{"formula": "wurtzite-derived Zn₂PN₃", "xc": "r2SCAN shifted to the HSE06 gap", "index of refraction for a-polarized light (589 nm)": 2.18, "index of refraction along b at a wavelength of 589 nm": 2.18, "nc(589 nm)": 2.19}
{"formula": "barium metasilicate", "sg": "R-3m", "xc": "r2SCAN shifted to the HSE06 gap", "refractive index for 589 nm light polarised normal to the c axis": 1.90, "nc(589 nm)": 1.88, "experiment": "BaSiO3 (P212121): refractive index 1.67; BaSiO3 (amorphous): refractive index 1.646 (at 589 nm)"}